Computed values

Crystal; Space group; Theory; Wavenumber of the lowest-lying optical phonon at the Brillouin zone centre (negative if imaginary) [cm-1]
Sn3CSi2; Imm2; r²SCAN; 29.57